First-principles data

- Ni₂Rh₂Ir (C2/m, monoclinic), wavelength: 633, thickness: 10: DFT (r2SCAN) average C_abs/V of a small sphere in water (λ = 400–700 nm) 7.3 μm² per μm³, average C_abs/V of a small sphere in water (λ = 700–1350 nm) 1.7 μm² per μm³, mean interband contribution to Im ε between 800 and 2500 nm 102.0
- Cu₃₇Ga₉Si₆ (R3m, rhombohedral), wavelength: 633, thickness: 10: DFT-PBEsol average C_abs/V of a small sphere in water (λ = 400–700 nm) 13.4 μm² per μm³, average C_abs/V of a small sphere in water (λ = 700–1350 nm) 2.7 μm² per μm³, mean interband contribution to Im ε between 800 and 2500 nm 68.4